DFT results

1. RbNaPb2As2 (P3m1): r2SCAN+rVV10 shifted to the HSE06 gap calculated optical absorption onset relative to Eg 0.24 eV, E_onset (direct absorption, α = 10/μm) 1.66 eV, direct absorption coefficient at 589 nm 24 per μm, ideal solar cell efficiency η (thickness L = 0.5 μm, direct absorption) 13.6 %
2. monoclinic Bi2Se3O10(110)/orthorhombic CuSbS2(001): r2SCAN+rVV10 work of separation (WoS) 0.23 J/m^2, d_min (film–substrate) 2.10 Å, interface dipole Δ -0.71 eV
3. CaPdSb (Pnma), (201) surface: r2SCAN+rVV10 electron work function 3.52 eV
4. CsC8 (P6222): DFT-r2SCAN interband contribution to ε2 at 3 eV 0.67, interband contribution to ε2 at 5 eV 2.2
5. Ag(001) on a Sr-terminated SrHfO3(010) (orthorhombic perovskite structure) substrate: r2SCAN+rVV10 (remark: this method failed a lab check: a work of adhesion's change between two substrates) interfacial cleavage energy 0.85 J/m^2, adhesion work (no more than twice the surface energy of the metal) 0.85 J/m^2, contact angle (CA) 110 degrees
6. copper hafnium telluride Cu2HfTe3 (No. 12): DFT-r2SCAN vibrational contribution to the free energy at 50 K 21 meV atom⁻¹, vibrational contribution to the free energy at 100 K 15 meV atom⁻¹, vibrational contribution to the free energy at 200 K -11 meV atom⁻¹, vibrational contribution to the free energy at 298 K -48 meV atom⁻¹, vibrational contribution to the free energy at 600 K -208 meV atom⁻¹, vibrational contribution to the free energy at 1000 K -479 meV atom⁻¹
7. bismuth magnesium hafnium oxide Bi2MgHfO6 (No. 146): r2SCAN with spin–orbit coupling magnitude of the valence-band spin splitting 19 meV, conduction-band spin splitting 230 meV, conduction-band spin-splitting constant α 0.98 eV Å
8. Ba(N3)2 (P21/m), electrons: HSE06 with spin–orbit coupling maximum power factor per unit relaxation time (PF/τ) at 300 K 5.8 ×10¹⁰ W/(m K² s), maximum power factor per unit relaxation time (PF/τ) at 600 K 12 ×10¹⁰ W/(m K² s), maximum power factor per unit relaxation time (PF/τ) at 900 K 20 ×10¹⁰ W/(m K² s)
9. Ni9PdSb2 (P4/mmm): DFT-r2SCAN n(Sb 5p) per atom summed over filled states 3.6, Sb 5p-band center vs. EF (occupied states) -5.35 eV
10. barium calcium magnesium arsenide BaCaMgAs2 (No. 36): r2SCAN+rVV10 u_rms(Mg) along a at 298 K 0.092 Å, u_rms(Mg) along b at 298 K 0.097 Å, rms thermal displacement of Mg atoms parallel to c at 298 K 0.113 Å, u_rms(As) along a at 298 K 0.085 Å, u_rms(As) along b at 298 K 0.093 Å, rms thermal displacement of As atoms parallel to c at 298 K 0.105 Å
11. silver titanium fluoride Ag2TiF7 (No. 15): DFT-HSE06 calculated energy band gap 0.92 eV
12. κ-Co3AlC: DFT-r2SCAN principal EFG component Vzz at the Co site -2.70 ×10²¹ V/m², asymmetry parameter of the electric field gradient at Co 0.00, modulus of the cobalt nuclear quadrupole coupling e²Qq/h 27.4 MHz, highest Co NQR frequency 5.87 MHz, principal EFG component Vzz at the Al site 0.00 ×10²¹ V/m², principal EFG component Vzz at the C site 0.00 ×10²¹ V/m²
13. ordered Cu3Ga0.5Al0.5 (No. 25): DFT-r2SCAN bare plasma frequency ωpl 8.07 eV, √⟨v_F²⟩ 9.94 ×10⁵ m/s, ρ0 × λ 7.86 ×10⁻¹⁶ Ω m², plasma frequency along the direction where it is lowest 7.30 eV, plasma frequency along the direction where it is highest 9.00 eV, ρλ product along the best axis 6.69 ×10⁻¹⁶ Ω m²
14. cesium manganese fluoride Cs3MnF5 (No. 140): r2SCAN+U E_above_hull 63 meV atom⁻¹, ρ 4.44 g/cm^3
15. Si2ON2 (No. 36): revTPSS isotropic shear modulus 94.1 GPa, Young's modulus of a randomly oriented polycrystal 226 GPa, ν (polycrystalline) 0.202, elastic stiffness constant C11 303 GPa, elastic stiffness constant C12 75.0 GPa, elastic stiffness constant C13 46.0 GPa [measured: shear modulus = 92 GPa (ceramic, hot-pressed), Young's modulus = 230 GPa (ceramic, extrapolated to zero porosity, MgO additive, ultrasonic phase comparison), Poisson's ratio = 0.2 (ceramic, extrapolated to zero porosity, MgO additive, ultrasonic phase comparison)]
16. silver manganese indium sulfide Ag2Mn2InS6 (No. 12): r2SCAN with spin–orbit coupling Ag orbital moment for magnetization along the b axis 0.013 Bohr magnetons
17. La2BiCuS5 (Pnma): DFT-r2SCAN vibrational contribution to the free energy at 50 K 30 meV atom⁻¹, vibrational contribution to the free energy at 100 K 25 meV atom⁻¹, vibrational contribution to the free energy at 200 K 4 meV atom⁻¹, vibrational contribution to the free energy at 298 K -28 meV atom⁻¹, vibrational contribution to the free energy at 600 K -168 meV atom⁻¹, vibrational contribution to the free energy at 1000 K -413 meV atom⁻¹
18. Hf-Zr-Rh compound Hf2Zr3Rh3 (No. 71): DFT-r2SCAN volume-normalized absorption cross section of a small nanosphere in water (400–700 nm) 17 μm²/μm³, volume-normalized absorption cross section of a small nanosphere in water (700–1350 nm) 4.2 μm²/μm³
19. Hf2TiNiCu2Al3 (No. 38): DFT-r2SCAN unscreened Drude plasma energy 2.53 eV, unscreened plasma energy (minimum over polarisation directions) 1.69 eV, lowest volume plasmon energy Ep 16.54 eV, solar absorptance of an opaque sample 43 %, fraction of daylight transmitted by a 10-nm-thick film 22 %, spectral extent of optical hyperbolicity 0.00 eV
20. Ta8Ru3Cu (P4/mmm): BEEF-vdW formation energy per atom -0.18 eV atom⁻¹
21. calcium nickel oxide Ca4NiO6 (No. 167), oxygen self-interstitial: r2SCAN with HSE06 band edges (remark: further charges may be stable) zero-phonon line (ZPL) for electron capture at q = +1 2.46 eV, Franck–Condon shift for electron capture at charge +1 1.18 eV, emission maximum assuming radiative electron capture by a center of charge +1 1.28 eV, PL FWHM (300 K, electron capture, initial charge +1) 0.64 eV
22. Tl3MnIn3Cl8 (R-3m): r2SCAN+U+rVV10 n(Tl 6s) per atom summed over filled states 1.9, DOS-weighted average of E − E_VBM over occupied Tl 6s states -4.10 eV, n(Tl 6p) per atom summed over filled states 0.8, n(Mn 3d) per atom summed over filled states 5.2, DOS-weighted average of E − E_VBM over occupied Mn 3d states -3.53 eV, n(In 5s) per atom summed over filled states 1.9
23. ferroelectric orthorhombic HfO2, scandium-for-hafnium substitution: r2SCAN with HSE06 band edges PL FWHM (300 K, electron capture, initial charge 0) 0.65 eV
24. Ba3P6O6N8 (No. 147): G0W0@r2SCAN (with r2SCAN's spin-orbit coupling added) calculated direct QP gap (G₀W₀+SOC) 6.96 eV, calculated minimum direct gap minus fundamental gap from G0W0 with spin-orbit coupling 0.00 eV